Simulation summary

Task: estimate the r2SCAN meta-GGA result for FeVLiSi in F4̄3m, #216.
Answer: mean Bader charge on lithium atoms 0.81 e, mean Bader charge on vanadium atoms 0.90 e, mean Bader charge on iron atoms -0.99 e and mean Bader charge on silicon atoms -0.71 e

Q: What does r2SCAN meta-GGA give for Se in place of Si at the interface of NiSi(100) on Si(111) (0.65×10¹⁴ per cm²) (remark: the contact is strongly strained; an idealized interface; this method failed its lab check)?
A: The E_seg (from bulk Si) is -1.43 eV and the energy to transfer the dopant from the NiSi interior to the interface is -1.17 eV.

Q: What does HISS give for HfMoSe4 in P-3m1?
A: The computed Eg is 0.00 eV.

Task: estimate the HSE06 + spin-orbit coupling result for electron transport in cadmium thiogallate (CdGa₂S₄).
Answer: 900 K Seebeck coefficient when doped to 1e+18 carriers per cubic centimeter -455 μV/K, 900 K Seebeck coefficient when doped to 1e+19 carriers per cubic centimeter -261 μV/K and 900 K Seebeck coefficient when doped to 1e+20 carriers per cubic centimeter -102 μV/K

Q: What does r2SCAN with HSE06 band edges give for a Cr-for-Ga substitution in Ga₂BaSi₂O₈ in C2/c, #15 (site 8f at 0.13 0.43 0.89)?
A: The zero-phonon line for hole capture in charge state 0 is 3.32 eV, the lattice reorganization energy λ (h⁺ capture, initial q = 0) is 1.54 eV, the average phonon energy for hole capture in charge state 0 is 82 meV, the lower bound on the HR factor for hole capture at charge 0 is 18.7, the classical hole capture barrier (q = 0) is 0.52 eV and the luminescence peak if a centre of charge 0 captures a hole radiatively is 1.78 eV.

Task: estimate the r2SCAN+rVV10 with HSE06 band edges result for a film of RbF (100) on AgCu₂PS₄ (010).
Answer: valence band offset Ev(film) − Ev(substrate) -3.18 eV and conduction band offset Ec(film) − Ec(substrate) 2.07 eV

Task: estimate the PBEsol+DMFT result for the (100) surface of Co2AgCu in I4/mmm (3.6 Å film).
Answer: highest long-lived on-site d-electron moment in the paramagnetic (PM) phase 1.771 μB and maximum equal-time d-shell moment 1.911 μB

Task: estimate the r2SCAN meta-GGA result for SnZnRu₂ in Fm3̄m, #225.
Answer: spontaneous magnetization 0.085 T and electron spin polarisation at εF -39 %

Q: What does r2SCAN meta-GGA give for Pd₂Ge in I4/mmm, #139?
A: The shear modulus G is 39.5 GPa, the Young's modulus E is 109 GPa, the negative ratio of transverse to axial strain is 0.38, the crystal density is 9.61 g/cc, the bulk modulus B is 152 GPa and the universal elastic anisotropy index is 1.3.
Measurements on Pd2Ge (Fe2P type, P-62m) find a density of 10.69 g/cm³ (X-ray density).

Task: estimate the r2SCAN meta-GGA result for Pt₂Y₃Ca in Pmc2₁, #26.
Answer: Ca 3d partial density of states at the Fermi level per eV per Ca atom 0.53, Y 4d partial density of states at the Fermi level per eV per Y atom 1.22 and Pt 5d partial density of states at the Fermi level per eV per Pt atom 0.14

Task: estimate the r2SCAN+U+rVV10 result for Tl2MnI2Br4 in C2/m.
Answer: DOS at the Fermi level 0.026 per eV per atom

Q: What does DFT (PBEsol) give for Cu₂HfCa in P4/mmm, #123?
A: The ⟨ρλ⟩ (orientational average) is 13.62 10⁻¹⁶ Ω m², the ab-plane ρ × λ is 10.48 10⁻¹⁶ Ω m², the c-axis resistivity–mean free path product is 33.94 10⁻¹⁶ Ω m², the VRH Poisson's ratio is 0.294, the longitudinal sound speed in the polycrystalline material is 4.007 km/s and the aggregate shear-wave velocity VS is 2.163 km/s.